Within r2SCAN-L, Ga₃AlInBP₆ (space group Cm) (remark: doubtful: it includes the strain energy of another functional's geometry) is found to have an InGa₄BP₆–InAl₄BP₆ mixing energy (Cm endmembers as reference) of -0.846 meV atom⁻¹.